Calculated properties

Crystal & Space group & Functional & Result \\
\hline
LuYRh4B4 & F222 & r²SCAN & volume of the conventional unit cell 563.6 Å³; number of atoms in the cell 40 \\
In & C2/m & PET-OMAD-S (machine-learned potential) & unit cell volume 153.9 Å³; number of atoms in the cell 6; volume per atom 25.66 Å³ \\
InN & F$\bar{4}$3m & LAK & conventional cell volume (8 atoms) 130.0 Å³ \\
Mg$_3$SSe$_2$ & Immm & r²SCAN & volume of the unit cell (Z = 2) 234.2 Å³ \\
WSSe & Pm & r2SCAN+rVV10 & volume of the conventional unit cell 233.6 Å³; number of formula units Z 4 \\
Ag3ZrF7 & Cm & r2SCAN+rVV10 & unit cell volume 309.0 Å³; number of atoms in the cell 22 \\
TaSbO$_5$ & I4mm & SevenNet-0 (machine-learned potential) & unit-cell volume 263.9 Å³; number of formula units Z 2; volume per atom 18.85 Å³ \\
NaCaLuF6 & P3 & HSEsol & unit cell volume (9 atoms) 104.6 Å³ \\